DFT results

At the EAM (force field) level, Ag2Au3Mg2Pd5 (space group C2/m) shows a unit cell volume (24 atoms) of 395.3 Å³.
According to PET-OMat-S (machine-learned potential), C4HfSr (space group C2/m) has a conventional cell volume (12 atoms) of 166.9 Å³.
According to PET-OMat-S (machine-learned potential), CoFeMnSi (space group F-43m) has a cell volume V of 175.5 Å³, a number of formula units Z of 4 and a volume per atom of 10.97 Å³.
According to r²SCAN, AlPtTh (space group P-62m) has a unit cell volume (9 atoms) of 192.5 Å³ and a volume per atom of 21.38 Å³.
At the r²SCAN level, farringtonite (Mg3O8P2) shows a unit cell volume (Z = 2) of 316.7 Å³.
At the r2SCAN+rVV10 level, Cr2ZrO8 (space group P-3m1) shows a unit cell volume of 150.5 Å³ and a number of formula units Z of 1.
At the r2SCAN+rVV10 level, BeCu2SiTe4 (space group Pmn21) shows a unit cell volume (Z = 2) of 395.5 Å³.
According to rev-vdW-DF2, F2MoO2 (space group Cmcm) has a unit cell volume (Z = 4) of 262.2 Å³.
According to r2SCAN+U, GaMoO3 (space group R-3) has a volume of the conventional unit cell (hexagonal axes, 30 atoms) of 324.6 Å³ and a volume per atom of 10.82 Å³.
At the PET-OMAD-S+D3(BJ) (machine-learned potential) level, Al2InP3 (space group Imm2) shows a cell volume V (Z = 2) of 256.5 Å³.
At the GGA-PBEsol level, LuO8V2Y (space group I-4m2) shows a cell volume V (24 atoms) of 309.2 Å³.
According to r2SCAN+SOC, perovskite LaLuO3 has a unit cell volume of 292.4 Å³ and a number of atoms in the cell of 20.
At the GGA-PBEsol level, AsGaInP (space group Cm) shows a unit cell volume (16 atoms) of 384.5 Å³.
At the GGA-PBE level, Au3Cr2Pb10Tl (space group C2) shows a conventional cell volume (Z = 2) of 880.0 Å³ and a volume per atom of 27.50 Å³.
At the MACE-MPA-0 (machine-learned potential) level, AgCu2Zr (space group Fm-3m) shows a volume of the conventional unit cell of 257.3 Å³, a number of atoms in the cell of 16 and a volume per atom of 16.08 Å³.
According to r2SCAN+D3(BJ), H4O2SSeSi2 (space group Pc) has a cell volume V of 281.3 Å³, a number of formula units Z of 2 and a volume per atom of 14.06 Å³.
At the MACE-MPA-0 (machine-learned potential) level, FeLiO6Zr2 (space group R3) shows a unit cell volume (hexagonal axes, 30 atoms) of 358.9 Å³ and a volume per atom of 11.96 Å³.
According to r²SCAN, HfNiTi (space group Ima2) has a conventional cell volume (Z = 4) of 194.5 Å³.
According to GGA-PBEsol, Li2Ga2S3O (space group Pc) has a unit cell volume (Z = 2) of 274.6 Å³.
At the r2SCAN+U level, CaIn2NiO5 (space group Pnma) shows a unit cell volume of 861.1 Å³, a number of atoms in the cell of 72 and a volume per atom of 11.96 Å³.
At the MS1 level, In2N4ScY (space group Pmm2) shows a volume of the conventional unit cell (8 atoms) of 103.6 Å³ and a volume per atom of 12.95 Å³.
At the DFT-LDA level, AsB5P3Sb (space group R3m) shows a unit cell volume (hexagonal axes, Z = 3) of 386.7 Å³ and a volume per atom of 12.89 Å³.
According to GGA-PBEsol, Cu2Li (space group P6/mmm) has a cell volume (Z = 1) of 36.67 Å³.
According to PET-OMat-S (machine-learned potential), CHfN3Ti3 (space group Amm2) has a volume of the conventional unit cell (Z = 2) of 165.9 Å³ and a volume per atom of 10.37 Å³.
At the MACE-MPA-0 (machine-learned potential) level, AlScInN3 (space group P2/m) shows a unit-cell volume (Z = 2) of 133.1 Å³.
At the r²SCAN level, CoRh4V4 (space group I4/mmm) shows a volume of the conventional unit cell of 235.7 Å³, a number of formula units Z of 2 and a volume per atom of 13.09 Å³.
At the MACE-MPA-0 (machine-learned potential) level, CsLaS2 (space group R-3m) shows a conventional cell volume (hexagonal axes, Z = 3) of 397.9 Å³.
According to HISS, Al6Nb2Pt3Ta (space group Cmmm) has a cell volume V of 368.6 Å³ and a number of formula units Z of 2.
At the DFT-LDA level, rock-salt GaN (space group Fm-3m) shows a unit cell volume of 74.55 Å³, a number of atoms in the cell of 8 and a volume per atom of 9.319 Å³.
At the PBE+D3(BJ) level, P4S5Se (space group Cm) shows a conventional cell volume of 381.8 Å³, a number of formula units Z of 2 and a volume per atom of 19.09 Å³.
According to r2SCAN+rVV10, CaP2Zn2 (space group P-3m1) has a conventional cell volume (5 atoms) of 93.95 Å³.
According to r2SCAN+rVV10, Cs2I6LiSc (space group P-3m1) has a volume of the conventional unit cell of 396.9 Å³ and a number of atoms in the cell of 10.